DFT results

r²SCAN+rVV10 run on rhombohedral ordered Hg0.2Cd0.8Te [R3m] finished: maximum directional lattice thermal conductivity at room temperature from the Boltzmann transport equation with r2SCAN = 1.55 W/m-K
r²SCAN+rVV10 run on rhombohedral Sc4Sb3S(01-18) slab [R-3m] finished: E_vac − EF = 3.8 eV
r2SCAN meta-GGA run on orthorhombic lutetium cobalt germanide Lu4CoGe8(101) slab [Pmm2], without spin polarization finished: specific surface energy = 1.2 J/m²
LAK run on tetragonal Fe-Pt-Ni compound FePt2Ni [P4/mmm] (remark: doubtful: it includes the strain energy of another functional's geometry) finished: formation energy = -0.4 eV per atom
r2SCAN meta-GGA run on Cu2Mg7O9 [P-1] finished: magnetic moment = 0.0 Bohr magnetons per atom
r2SCAN meta-GGA run on LiAlSe2 [Pna21] finished: mean on-site interatomic force constant (IFC) for Li = 41 N/m, mean on-site interatomic force constant (IFC) for Al = 176 N/m, mean on-site interatomic force constant (IFC) for Se = 127 N/m
HSE06+BSE run on trigonal SrNiSO6 [P312], +1% (0001) biaxial strain, out-of-plane dimension fixed finished: lowest bright exciton energy = 2.246 eV
r2SCAN meta-GGA run on monoclinic La6Ge2N [P2_1/c] finished: principal EFG component Vzz at the Ge site = -4.71 ×10²¹ V/m², Ge quadrupolar asymmetry parameter ηQ = 0.84, size of the Ge NMR quadrupolar coupling CQ = 22.3 MHz, frequency of the uppermost Ge NQR line = 3.50 MHz, principal EFG component Vzz at the N site = 0.47 ×10²¹ V/m², N quadrupolar asymmetry parameter ηQ = 0.61
HSE06 hybrid DFT run on Cs3AuO [P63/mmc] finished: ε∞ = 4.05, refractive index = 2.01, linear birefringence = 0.046, sub-bandgap reflectance = 0.113, high-frequency polarizability α∞ = 21.4 Å³ per formula unit
r2SCAN meta-GGA run on monoclinic lead hafnium titanium oxide Pb2HfTiO6 [P2_1/c] finished: bulk modulus B = 119 GPa
r2SCAN meta-GGA run on tetragonal lanthanum iridium palladium silicide La2IrPd3Si4 [P-4m2] finished: ratio of absorption cross-section to particle volume for a small sphere suspended in water at wavelengths of 400 to 700 nm = 21 μm²/μm³, ratio of absorption cross-section to particle volume for a small sphere suspended in water at wavelengths of 700 to 1350 nm = 7.0 μm²/μm³
HSE06 hybrid DFT run on monoclinic CdAlSiN3 [P2_1], (100) biaxial strain, ε = +1.5% finished: average volume per atom = 12 A^3/atom
r2SCAN meta-GGA run on tetragonal Zr-Pd-In compound ZrPdIn5 [P4/mmm] finished: product of resistivity and electron mean free path along the least favourable axis = 27.5 ×10⁻¹⁶ Ω m²
r2SCAN meta-GGA run on L21 Pd2ZrAl finished: volumetric mass density = 8.30 g/cm3
r²SCAN+D3(BJ) run on AsBi3P2 [Cm] finished: avg. distance from P to its 3 NNs = 2.684 angstrom, avg. distance from Bi to its 3 NNs = 2.708 angstrom
HSE06+SOC run on tetragonal potassium tin chloride KSn2Cl5 [I4/mcm], n-type carriers finished: maximum PF/τ at room temperature = 15 ×10¹⁰ W/(m K² s), maximum PF/τ at 600 K = 34 ×10¹⁰ W/(m K² s), maximum PF/τ at 900 K = 51 ×10¹⁰ W/(m K² s)